| formula | space group | method | remark | result |
|---|---|---|---|---|
| Ge2Te3 | R-3m, No. 166 | vdW-DF-cx | - | magnetic moment per formula unit 0.00 μB |
| Li4Pt21Cu14 | C2/m | r²SCAN | - | net magnetic moment 0.00 μB per formula unit |
| Fe2Ni3Pt3 | Pmmm, No. 47 | LDA | - | magnetic moment 9.17 μB per formula unit |
| Y2InTe6 | I4/mmm | vdW-DF-cx | - | magnetic moment per formula unit 0.00 μB |
| AgRbS3Zr | P21/m, No. 11 | r²SCAN | - | total magnetic moment 0.00 μB/formula unit |
| BiCa2Pd2 | Immm, No. 71 | r²SCAN+rVV10 | - | net magnetic moment 0.00 μB per formula unit |
| K3LaF6 | P21/c | r²SCAN | - | net magnetic moment 0.00 μB per formula unit |
| Mn2NaO6Sc | I-42m, No. 121 | r²SCAN | not the ground state | magnetic moment 6.0 μB/formula unit |
| Na3Hg5Sb | P63/mcm | r²SCAN | - | total spin moment per formula unit 0.00 μB |
| As3Fe2Ti3Zr | Amm2, No. 38 | PBEsol+SOC | another spin order may be lower | magnetic moment 2.83 μB/formula unit |
| O24P6SnTa3 | R3, No. 146 | r²SCAN | - | net magnetic moment 1.00 μB/formula unit |
| GePbRb2 | C2, No. 5 | r²SCAN+rVV10 | - | total magnetic moment 0.00 μB/formula unit |
| Ni2SiO4 | Pnma | r²SCAN+U | - | magnetic moment per formula unit 0.00 μB |
| Pd2PoSn | P-6m2, No. 187 | PBE | - | total magnetic moment 0.00 μB per formula unit |
| FeMnO6Sr2 | P4/mmm, No. 123 | r²SCAN | other calculations of this phase find no net moment | magnetic moment 6.97 μB/formula unit |
| FeI6Ti | R3, No. 146 | rVV10 | doubtful; another spin order may be lower | magnetic moment 4.0 μB/formula unit |
| MnNbTa | Imma, No. 74 | vdW-DF-cx | another spin order may be lower | total spin moment 0.50 μB per formula unit |
| MnCrVO6 | P-1 | r²SCAN+U | - | total magnetic moment 0.00 μB per formula unit |
| Li5O6Tc | C2/m, No. 12 | r²SCAN | - | magnetic moment 0.00 μB/formula unit |
| KMnCl3 | P21/m | HSE06 | not the ground state | magnetic moment 5.0 μB/formula unit |
| CoNiSi2 | Pmm2 | PBE | - | magnetic moment 0.32 μB per formula unit |
| Ba2NdO6Ru | Fm-3m, No. 225 | SOGGA11 | doubtful | total magnetic moment 0.08 μB per formula unit |
| MgO4W | Imm2, No. 44 | PBE | - | magnetic moment 0.00 μB per formula unit |
| FeMnMoZn | F-43m, No. 216 | LDA | another spin order may be lower | net moment per formula unit 0.73 μB |